DFT results

Formula; Symmetry; Method; Result
In1 Ni6 Sb1; P-6m2; r2SCAN-L; unit cell volume (8 atoms) 102.3 Å³
Hf1 O8 Sn3; P2/m; CHGNet 0.3.0 (machine-learned potential); "unit cell volume 151.5 Å³; number of atoms in the cell 12"